First-principles data

## RbAg2PSe4 (space group I-42m, tetragonal)
r²SCAN+rVV10 results
formation enthalpy: -0.5 eV/atom